DFT results

SnHfV2S8 in P2/m by HSE06+D3(BJ) (remark: doubtful: the cell isn't fully relaxed; another spin order may be lower) -> total spin moment 2.08 μB per formula unit
Tl2HgSe2 in C2/m, no. 12 by r²SCAN+rVV10 -> total spin moment 0.00 μB per formula unit
ZrTi4Zn2 in I4/mmm, no. 139 by r2SCAN -> total spin moment 0.00 μB per formula unit
CsPtGe3 in I4mm, no. 107 by r²SCAN+rVV10 -> total spin moment 0.00 μB per formula unit
CoNi3Pd2 in P3m1, no. 156 by LAK (remark: another spin order may be lower) -> total spin moment 4.74 μB per formula unit
CrTaC2 in P4/mmm, no. 123 by r2SCAN (remark: another spin order may be lower) -> total spin moment 2.48 μB per formula unit
KSrCo2O4 in I-4 by r²SCAN+U -> total spin moment 1.00 μB per formula unit
TlBi2BS5 in P2_1/m, no. 11 by r²SCAN+rVV10 -> total spin moment 0.00 μB per formula unit